Calculated properties

With DFT-r2SCAN, we obtain for the (10-10) surface of InSiO3 [P-31m] (terminated by 2 O over Si) an O surface-atom displacement along the outward normal, referenced to the slab center of 0.20 Å.
With DFT-r2SCAN, we obtain for the (10-10) surface of CaPdPb [P-62m] (ending in half a plane of CaPdPb over Pb) a Pd surface-atom displacement along the outward normal, referenced to the slab center of -0.31 Å, a Ca surface-atom displacement along the outward normal, referenced to the slab center of -0.31 Å and a Pb surface-atom displacement along the outward normal, referenced to the slab center of 0.02 Å.
Calculations on the (100) surface of Heusler ScNi2Ga (terminated by a half layer of Ni over ScGa) with DFT-r2SCAN yield a Ni surface-atom displacement along the outward normal, referenced to the slab center of -0.31 Å.
Calculations on the (100) surface of Zr2Se [Pnnm] (terminated by Se over Zr) with DFT-r2SCAN yield a Se surface-atom displacement along the outward normal, referenced to the slab center of -0.08 Å.
Calculations on the (001) surface of HfGe2F8 [C2/m] (ending in Ge over F) with r2SCAN+rVV10 yield a Ge surface-atom displacement along the outward normal, referenced to the slab center of -0.03 Å.
With DFT-r2SCAN, we obtain for the (001) surface of SrCaSiO4 [P21/m] (terminated by Sr over O) a Sr surface-atom displacement along the outward normal, referenced to the slab center of -0.27 Å.
Calculations on the (11-1) surface of NiSb2F12 [P-1] (terminated by 2 F over 4 F) with r2SCAN+U+rVV10 yield a F surface-atom displacement along the outward normal, referenced to the slab center of 0.07 Å.
Calculations on the (0001) surface of SrSnSi3O9 [P-6c2] (terminated by a half layer of SrSn over 3 O) with DFT-r2SCAN yield a Sr surface-atom displacement along the outward normal, referenced to the slab center of -0.69 Å and a Sn surface-atom displacement along the outward normal, referenced to the slab center of 0.06 Å.
Calculations on the (210) surface of β-FeB (terminated by B over Fe) with DFT-r2SCAN yield a B surface-atom displacement along the outward normal, referenced to the slab center of -0.04 Å.
Calculations on the (0001) surface of beta-Zr2N2S (terminated by a half layer of S over Zr) with DFT-r2SCAN yield a S surface-atom displacement along the outward normal, referenced to the slab center of -0.19 Å.
Calculations on the (001) surface of Ba3(CO3)Cl4 [Pnma] (ending in Cl over Ba) with DFT-r2SCAN yield a Cl surface-atom displacement along the outward normal, referenced to the slab center of -0.19 Å.
Calculations on the (100) surface of Ag2CuVTe4 [P-42m] (terminated by a half layer of Ag over 2 Te) with r2SCAN+rVV10 yield an Ag surface-atom displacement along the outward normal, referenced to the slab center of -0.29 Å.
With DFT-r2SCAN, we obtain for the (110) surface of tetragonal BaNi2P4 (terminated by a half layer of Ba over 2 P) a Ba surface-atom displacement along the outward normal, referenced to the slab center of -0.37 Å.
With r2SCAN+rVV10, we obtain for the (01-2) surface of C18H20Cu2I2N2O4S2 [P-1] (terminated by H over H, O, C, H, H, HI, CH, H, C2OH and CNS) a H surface-atom displacement along the outward normal, referenced to the slab center of 0.02 Å.
With DFT-r2SCAN, we obtain for the (100) surface of Pd3B [Pnma] (terminated by Pd over B) a Pd surface-atom displacement along the outward normal, referenced to the slab center of -0.24 Å.
Calculations on the (110) surface of C15 TmAl2 (terminated by a half layer of Al over TmAl) with DFT-r2SCAN yield an Al surface-atom displacement along the outward normal, referenced to the slab center of -0.17 Å.
With DFT-r2SCAN, we obtain for the (116) surface of CuAl2AsSe2 [I-4m2] (terminated by CuAl2AsSe2 over CuAl2AsSe2) an Al surface-atom displacement along the outward normal, referenced to the slab center of -0.55 Å, an As surface-atom displacement along the outward normal, referenced to the slab center of 0.21 Å and a Cu surface-atom displacement along the outward normal, referenced to the slab center of -0.59 Å.
Calculations on the (100) surface of Bi3ScSe6 [P21/m] (terminated by Bi over Se) with r2SCAN+rVV10 yield a Bi surface-atom displacement along the outward normal, referenced to the slab center of -0.34 Å.
With DFT-r2SCAN, we obtain for the (101) surface of PaC2 [I4/mmm] (terminated by a half layer of Pa over C) a Pa surface-atom displacement along the outward normal, referenced to the slab center of -0.37 Å.
With r2SCAN+U, we obtain for the (001) surface of LiMnPO4 [Cmcm] (terminated by a half layer of Mn over O) a Mn surface-atom displacement along the outward normal, referenced to the slab center of -0.27 Å.
With DFT-r2SCAN, we obtain for the (110) surface of Sc5Ag4In [P4/mmm] (ending in Sc5Ag4In over Sc5Ag4In) an Ag surface-atom displacement along the outward normal, referenced to the slab center of -0.20 Å, an In surface-atom displacement along the outward normal, referenced to the slab center of 0.20 Å and a Sc surface-atom displacement along the outward normal, referenced to the slab center of 0.00 Å.
With r2SCAN+rVV10, we obtain for the (100) surface of As2Se3 [Pnma] (ending in Se over AsSe) a Se surface-atom displacement along the outward normal, referenced to the slab center of 0.02 Å.
Calculations on the (001) surface of Sr3Ta2O8 [C2/c] (terminated by a half layer of Sr over O) with DFT-r2SCAN yield a Sr surface-atom displacement along the outward normal, referenced to the slab center of -0.04 Å.
Calculations on the (110) surface of L12 Cu3Zn (terminated by a half layer of Cu over CuZn) with DFT-r2SCAN yield a Cu surface-atom displacement along the outward normal, referenced to the slab center of -0.22 Å.